Computed values

orthorhombic BeB2O4 in Pna2_1, orthorhombic by r2SCAN -> volume per atom 7.0 Å^3/atom